Simulation summary

Q: What does r²SCAN+U+rVV10 give for cobalt(IV) oxide (C2/m)?
A: The rms displacement at 298 K (Co, a) is 0.056 Å, the rms displacement at 298 K (Co, b) is 0.057 Å, the rms displacement at 298 K (Co, c) is 0.077 Å, the rms displacement at 298 K (O, a) is 0.072 Å, the rms displacement at 298 K (O, b) is 0.072 Å and the rms displacement at 298 K (O, c) is 0.082 Å.

Task: estimate the r²SCAN+rVV10 result for Na₂KRbS₂ (P4mm).
Answer: rms displacement at 298 K (S, c) 0.125 Å and rms displacement at 298 K (S, perpendicular to c) 0.119 Å

Task: estimate the r²SCAN result for Ca₃BaGe₂ (Pmc2₁).
Answer: rms displacement at 298 K (Ba, a) 0.121 Å, rms displacement at 298 K (Ba, b) 0.126 Å, rms displacement at 298 K (Ba, c) 0.112 Å, rms displacement at 298 K (Ca, a) 0.134 Å, rms displacement at 298 K (Ca, b) 0.121 Å and rms displacement at 298 K (Ca, c) 0.135 Å

Task: estimate the r²SCAN+rVV10 result for Ga₂SrTe₂Se₂ (Cccm).
Answer: rms displacement at 298 K (Sr, a) 0.146 Å, rms displacement at 298 K (Sr, b) 0.108 Å, rms displacement at 298 K (Sr, c) 0.134 Å, rms displacement at 298 K (Ga, a) 0.092 Å, rms displacement at 298 K (Ga, b) 0.123 Å and rms displacement at 298 K (Ga, c) 0.119 Å

Q: What does r²SCAN give for Re₂La₃O₁₀ (C2/m)?
A: The rms displacement at 298 K (O, a) is 0.090 Å, the rms displacement at 298 K (O, b) is 0.087 Å and the rms displacement at 298 K (O, c) is 0.089 Å.

Q: What does r²SCAN+rVV10 give for AgTmTe₂ (P-42₁m)?
A: The rms displacement at 298 K (Ag, c) is 0.157 Å, the rms displacement at 298 K (Ag, perpendicular to c) is 0.155 Å, the rms displacement at 298 K (Tm, c) is 0.104 Å, the rms displacement at 298 K (Tm, perpendicular to c) is 0.106 Å, the rms displacement at 298 K (Te, c) is 0.105 Å and the rms displacement at 298 K (Te, perpendicular to c) is 0.108 Å.

Q: What does r²SCAN give for T′-phase neodymium copper oxide?
A: The rms displacement at 298 K (Nd, c) is 0.072 Å, the rms displacement at 298 K (Nd, perpendicular to c) is 0.067 Å, the rms displacement at 298 K (Cu, c) is 0.081 Å, the rms displacement at 298 K (Cu, perpendicular to c) is 0.061 Å, the rms displacement at 298 K (O, c) is 0.097 Å and the rms displacement at 298 K (O, perpendicular to c) is 0.077 Å.

Q: What does r²SCAN+rVV10 give for NdKTe₄ (P4/nbm)?
A: The rms displacement at 298 K (K, c) is 0.135 Å, the rms displacement at 298 K (K, perpendicular to c) is 0.164 Å, the rms displacement at 298 K (Nd, c) is 0.128 Å, the rms displacement at 298 K (Nd, perpendicular to c) is 0.101 Å, the rms displacement at 298 K (Te, c) is 0.135 Å and the rms displacement at 298 K (Te, perpendicular to c) is 0.112 Å.

Task: estimate the r²SCAN result for InNiPr (P-62m).
Answer: rms displacement at 298 K (Pr, c) 0.096 Å, rms displacement at 298 K (Pr, perpendicular to c) 0.098 Å, rms displacement at 298 K (Ni, c) 0.108 Å, rms displacement at 298 K (Ni, perpendicular to c) 0.112 Å, rms displacement at 298 K (In, c) 0.103 Å and rms displacement at 298 K (In, perpendicular to c) 0.094 Å

Task: estimate the r²SCAN result for Ca2(O2)F2 (C2/m).
Answer: rms displacement at 298 K (Ca, a) 0.078 Å, rms displacement at 298 K (Ca, b) 0.080 Å, rms displacement at 298 K (Ca, c) 0.079 Å, rms displacement at 298 K (O, a) 0.087 Å, rms displacement at 298 K (O, b) 0.095 Å and rms displacement at 298 K (O, c) 0.089 Å

Q: What does r²SCAN give for ZnAgF₄ (P2₁/c)?
A: The rms displacement at 298 K (Ag, a) is 0.101 Å, the rms displacement at 298 K (Ag, b) is 0.108 Å, the rms displacement at 298 K (Ag, c) is 0.109 Å, the rms displacement at 298 K (Zn, a) is 0.092 Å, the rms displacement at 298 K (Zn, b) is 0.100 Å and the rms displacement at 298 K (Zn, c) is 0.100 Å.

Q: What does r²SCAN give for barium iodate (C2/c)?
A: The rms displacement at 298 K (Ba, a) is 0.110 Å, the rms displacement at 298 K (Ba, b) is 0.121 Å, the rms displacement at 298 K (Ba, c) is 0.107 Å, the rms displacement at 298 K (I, a) is 0.104 Å, the rms displacement at 298 K (I, b) is 0.125 Å and the rms displacement at 298 K (I, c) is 0.108 Å.

Task: estimate the r²SCAN+rVV10 result for RbCs₃Cl₄ (Cmmm).
Answer: rms displacement at 298 K (Cl, a) 0.185 Å, rms displacement at 298 K (Cl, b) 0.188 Å and rms displacement at 298 K (Cl, c) 0.186 Å

Task: estimate the r²SCAN+U result for Mn₄Y₈Ba₅O₂₁ (I4/m).
Answer: rms displacement at 298 K (O, c) 0.087 Å and rms displacement at 298 K (O, perpendicular to c) 0.089 Å

Q: What does r²SCAN give for Ni₄Y₃B₄C₃ (I4/mmm)?
A: The rms displacement at 298 K (Y, c) is 0.069 Å, the rms displacement at 298 K (Y, perpendicular to c) is 0.058 Å, the rms displacement at 298 K (Ni, c) is 0.065 Å, the rms displacement at 298 K (Ni, perpendicular to c) is 0.063 Å, the rms displacement at 298 K (B, c) is 0.073 Å and the rms displacement at 298 K (B, perpendicular to c) is 0.076 Å.

Q: What does r²SCAN give for Tm2S3 (R-3c)?
A: The rms displacement at 298 K (Tm, c) is 0.089 Å, the rms displacement at 298 K (Tm, perpendicular to c) is 0.087 Å, the rms displacement at 298 K (S, c) is 0.098 Å and the rms displacement at 298 K (S, perpendicular to c) is 0.093 Å.

Task: estimate the r²SCAN result for BiTeO₄ (C2).
Answer: rms displacement at 298 K (O, a) 0.098 Å, rms displacement at 298 K (O, b) 0.092 Å and rms displacement at 298 K (O, c) 0.099 Å

Task: estimate the r²SCAN+U result for PtCoLa₂O₆ (P2₁/c).
Answer: rms displacement at 298 K (Pt, a) 0.057 Å, rms displacement at 298 K (Pt, b) 0.057 Å, rms displacement at 298 K (Pt, c) 0.056 Å, rms displacement at 298 K (O, a) 0.085 Å, rms displacement at 298 K (O, b) 0.089 Å and rms displacement at 298 K (O, c) 0.086 Å

Task: estimate the r²SCAN+U result for ErCrTeO6 (P-31c).
Answer: rms displacement at 298 K (Er, c) 0.058 Å, rms displacement at 298 K (Er, perpendicular to c) 0.067 Å, rms displacement at 298 K (Cr, c) 0.066 Å, rms displacement at 298 K (Cr, perpendicular to c) 0.053 Å, rms displacement at 298 K (Te, c) 0.058 Å and rms displacement at 298 K (Te, perpendicular to c) 0.050 Å

Task: estimate the r²SCAN result for KSr₄B₃O₉ (Ama2).
Answer: rms displacement at 298 K (B, a) 0.078 Å, rms displacement at 298 K (B, b) 0.084 Å, rms displacement at 298 K (B, c) 0.081 Å, rms displacement at 298 K (O, a) 0.104 Å, rms displacement at 298 K (O, b) 0.105 Å and rms displacement at 298 K (O, c) 0.093 Å

Q: What does r²SCAN give for HfY₂O₅ (Pnma)?
A: The rms displacement at 298 K (O, a) is 0.104 Å, the rms displacement at 298 K (O, b) is 0.087 Å and the rms displacement at 298 K (O, c) is 0.098 Å.

Q: What does r²SCAN give for CuVP₂O₈ (P2₁/m)?
A: The rms displacement at 298 K (Cu, a) is 0.114 Å, the rms displacement at 298 K (Cu, b) is 0.077 Å, the rms displacement at 298 K (Cu, c) is 0.092 Å, the rms displacement at 298 K (V, a) is 0.075 Å, the rms displacement at 298 K (V, b) is 0.063 Å and the rms displacement at 298 K (V, c) is 0.072 Å.

Task: estimate the r²SCAN+U result for scheelite-type UGeO₄.
Answer: rms displacement at 298 K (U, c) 0.062 Å, rms displacement at 298 K (U, perpendicular to c) 0.060 Å, rms displacement at 298 K (Ge, c) 0.068 Å, rms displacement at 298 K (Ge, perpendicular to c) 0.056 Å, rms displacement at 298 K (O, c) 0.083 Å and rms displacement at 298 K (O, perpendicular to c) 0.079 Å

Task: estimate the r²SCAN result for aluminium orthovanadate (Cmcm).
Answer: rms displacement at 298 K (Al, a) 0.066 Å, rms displacement at 298 K (Al, b) 0.067 Å, rms displacement at 298 K (Al, c) 0.061 Å, rms displacement at 298 K (V, a) 0.054 Å, rms displacement at 298 K (V, b) 0.057 Å and rms displacement at 298 K (V, c) 0.063 Å

Q: What does r²SCAN give for Ag3GeSe2S2 (C2)?
A: The rms displacement at 298 K (Ag, a) is 0.182 Å, the rms displacement at 298 K (Ag, b) is 0.190 Å, the rms displacement at 298 K (Ag, c) is 0.186 Å, the rms displacement at 298 K (Ge, a) is 0.127 Å, the rms displacement at 298 K (Ge, b) is 0.128 Å and the rms displacement at 298 K (Ge, c) is 0.126 Å.

Task: estimate the r²SCAN result for BaCu3O4 (Cmmm).
Answer: rms displacement at 298 K (Ba, a) 0.092 Å, rms displacement at 298 K (Ba, b) 0.096 Å, rms displacement at 298 K (Ba, c) 0.090 Å, rms displacement at 298 K (Cu, a) 0.066 Å, rms displacement at 298 K (Cu, b) 0.065 Å and rms displacement at 298 K (Cu, c) 0.122 Å

Task: estimate the r²SCAN result for RuInO₄ (P2₁/c).
Answer: rms displacement at 298 K (O, a) 0.079 Å, rms displacement at 298 K (O, b) 0.083 Å and rms displacement at 298 K (O, c) 0.077 Å

Q: What does r²SCAN give for wurtzite-stannite Cu2ZnGeS4 (Pmn21)?
A: The rms displacement at 298 K (Cu, a) is 0.119 Å, the rms displacement at 298 K (Cu, b) is 0.117 Å, the rms displacement at 298 K (Cu, c) is 0.111 Å, the rms displacement at 298 K (Zn, a) is 0.105 Å, the rms displacement at 298 K (Zn, b) is 0.105 Å and the rms displacement at 298 K (Zn, c) is 0.102 Å.

Task: estimate the r²SCAN result for PtMg₂Sr (Cmcm).
Answer: rms displacement at 298 K (Sr, a) 0.112 Å, rms displacement at 298 K (Sr, b) 0.103 Å, rms displacement at 298 K (Sr, c) 0.119 Å, rms displacement at 298 K (Mg, a) 0.105 Å, rms displacement at 298 K (Mg, b) 0.123 Å and rms displacement at 298 K (Mg, c) 0.103 Å

Q: What does r²SCAN give for delafossite RhPdO₂?
A: The rms displacement at 298 K (Pd, c) is 0.057 Å, the rms displacement at 298 K (Pd, perpendicular to c) is 0.085 Å, the rms displacement at 298 K (Rh, c) is 0.055 Å, the rms displacement at 298 K (Rh, perpendicular to c) is 0.054 Å, the rms displacement at 298 K (O, c) is 0.062 Å and the rms displacement at 298 K (O, perpendicular to c) is 0.069 Å.

Q: What does r²SCAN+rVV10 give for BaSb₂S₄ (P2₁/c)?
A: The rms displacement at 298 K (Ba, a) is 0.114 Å, the rms displacement at 298 K (Ba, b) is 0.122 Å, the rms displacement at 298 K (Ba, c) is 0.123 Å, the rms displacement at 298 K (Sb, a) is 0.119 Å, the rms displacement at 298 K (Sb, b) is 0.116 Å and the rms displacement at 298 K (Sb, c) is 0.122 Å.

Q: What does r²SCAN give for LaNi2Si2 (I4/mmm)?
A: The rms displacement at 298 K (La, c) is 0.074 Å, the rms displacement at 298 K (La, perpendicular to c) is 0.068 Å, the rms displacement at 298 K (Ni, c) is 0.077 Å, the rms displacement at 298 K (Ni, perpendicular to c) is 0.099 Å, the rms displacement at 298 K (Si, c) is 0.087 Å and the rms displacement at 298 K (Si, perpendicular to c) is 0.080 Å.